First-principles data

Task: estimate the r²SCAN result for N1 O2 Sc6 in R$\bar{3}$.
Answer: Sc 3d orbital occupancy per atom 1.7, occupied Sc 3d band center relative to the Fermi level -1.77 eV, O 2p orbital occupancy per atom 5.0, occupied O 2p band center relative to the Fermi level -6.35 eV, N 2p orbital occupancy per atom 4.2 and occupied N 2p band center relative to the Fermi level -4.14 eV

Task: estimate the r2SCAN+U result for β-Co2As2O7 in C2/m.
Answer: Co 3d orbital occupancy per atom 7.1, occupied Co 3d band centre relative to the VBM -2.35 eV, As 4s orbital occupancy per atom 0.5, occupied As 4s band centre relative to the VBM -9.50 eV, As 4p orbital occupancy per atom 1.2 and occupied As 4p band centre relative to the VBM -5.77 eV

Q: What does r2SCAN+rVV10 give for I4 Li1 O12 Sc1 in P$\bar{1}$?
A: The Sc 3d orbital occupancy per atom is 1.2, the occupied Sc 3d band centre relative to the VBM is -3.22 eV, the I 5p orbital occupancy per atom is 2.2, the occupied I 5p band centre relative to the VBM is -5.08 eV, the O 2p orbital occupancy per atom is 4.9 and the occupied O 2p band centre relative to the VBM is -2.34 eV.

Task: estimate the r²SCAN result for Bi1 Cu1 Y4 in P2$_{1}$/m.
Answer: Bi 6p orbital occupancy per atom 3.9 and occupied Bi 6p band center relative to the Fermi level -2.89 eV

Task: estimate the r²SCAN result for Cr3 N1 Ni2 in P4$_{1}$32.
Answer: Cr 3d orbital occupancy per atom 4.9, occupied Cr 3d band center relative to the Fermi level -2.45 eV, Ni 3d orbital occupancy per atom 8.8, occupied Ni 3d band center relative to the Fermi level -2.11 eV, N 2p orbital occupancy per atom 4.2 and occupied N 2p band center relative to the Fermi level -5.87 eV

Task: estimate the r²SCAN result for Au1 Pd9 Ta2 in P4/mmm.
Answer: Ta 5d orbital occupancy per atom 3.6, occupied Ta 5d band center relative to the Fermi level -3.74 eV, Pd 4d orbital occupancy per atom 9.2, occupied Pd 4d band center relative to the Fermi level -3.44 eV, Au 5d orbital occupancy per atom 9.7 and occupied Au 5d band center relative to the Fermi level -3.98 eV

Task: estimate the r²SCAN result for Al1 Ga1 Zn2 in P4/mmm.
Answer: Zn 3d orbital occupancy per atom 9.9, occupied Zn 3d band center relative to the Fermi level -7.96 eV, Ga 4s orbital occupancy per atom 1.3, occupied Ga 4s band center relative to the Fermi level -6.52 eV, Ga 4p orbital occupancy per atom 2.8 and occupied Ga 4p band center relative to the Fermi level -4.30 eV

Q: What does r2SCAN+U give for Al1 Cs1 F6 V1 in Imma?
A: The F 2p orbital occupancy per atom is 5.7 and the occupied F 2p band centre relative to the VBM is -6.94 eV.

Q: What does r2SCAN+rVV10 give for Hg2 Te3 Zn1 in Cc?
A: The Hg 5d orbital occupancy per atom is 10, the occupied Hg 5d band centre relative to the VBM is -7.01 eV, the Zn 3d orbital occupancy per atom is 10, the occupied Zn 3d band centre relative to the VBM is -7.13 eV, the Te 5s orbital occupancy per atom is 1.9 and the occupied Te 5s band centre relative to the VBM is -11.32 eV.

Q: What does r²SCAN give for Al2 B2 Co5 Ga1 in P4/mbm?
A: The Al 3p orbital occupancy per atom is 2.2, the occupied Al 3p band center relative to the Fermi level is -5.03 eV, the B 2p orbital occupancy per atom is 2.7 and the occupied B 2p band center relative to the Fermi level is -5.10 eV.

Q: What does r²SCAN give for Ac4 Ir2 Rh1 in C2/m?
A: The Ac 6d orbital occupancy per atom is 2.1, the occupied Ac 6d band center relative to the Fermi level is -2.37 eV, the Ac 5f orbital occupancy per atom is 0.3, the occupied Ac 5f band center relative to the Fermi level is -2.22 eV, the Rh 4d orbital occupancy per atom is 8.4 and the occupied Rh 4d band center relative to the Fermi level is -2.18 eV.

Task: estimate the r2SCAN+rVV10 result for Sr2AuBi2 in C2/m.
Answer: Au 5d orbital occupancy per atom 9.8, occupied Au 5d band center relative to the Fermi level -4.81 eV, Bi 6s orbital occupancy per atom 1.9, occupied Bi 6s band center relative to the Fermi level -10.94 eV, Bi 6p orbital occupancy per atom 4.3 and occupied Bi 6p band center relative to the Fermi level -2.27 eV

Q: What does r²SCAN give for In4 Sc5 Y1 in P4/mmm?
A: The In 5p orbital occupancy per atom is 2.5 and the occupied In 5p band center relative to the Fermi level is -2.53 eV.

Q: What does r²SCAN give for Cr1 Ga5 Ru6 in Immm?
A: The Ga 4p orbital occupancy per atom is 2.1 and the occupied Ga 4p band center relative to the Fermi level is -3.81 eV.

Q: What does r²SCAN give for AmZr7O16 in P1?
A: The Am 6d orbital occupancy per atom is 1.3, the occupied Am 6d band centre relative to the VBM is -3.93 eV, the Am 5f orbital occupancy per atom is 5.8, the occupied Am 5f band centre relative to the VBM is -1.00 eV, the Zr 4d orbital occupancy per atom is 1.7 and the occupied Zr 4d band centre relative to the VBM is -3.79 eV.

Task: estimate the r²SCAN result for ZnGa2Al in P4/mmm.
Answer: Al 3p orbital occupancy per atom 1.8 and occupied Al 3p band center relative to the Fermi level -5.14 eV